Calculated properties

CsScS2 in P63/mmc was studied in PET-OMAD-S+D3(BJ) (machine-learned potential), where its unit cell volume (Z = 2) equals 189.8 Å³.